Simulation summary

According to GFN1-xTB (tight binding), Cu7 Ni1 (Cmmm) has a cell volume V of 218.7 Å³ and a number of formula units Z of 2.
According to DFT-PBEsol, Bi1 N1 Sc3 (R3̄m) has a volume of the conventional unit cell (hexagonal axes) of 264.1 Å³ and a number of atoms in the cell of 15.
At the DFT (r2SCAN) level, Au3 Gd1 O6 (R3̄) shows a cell volume V (hexagonal axes, 30 atoms) of 393.3 Å³.
According to DFT (r2SCAN), Cd5 Cu3 (I4mm) has a volume of the conventional unit cell of 273.7 Å³, a number of formula units Z of 2 and a volume per atom of 17.11 Å³.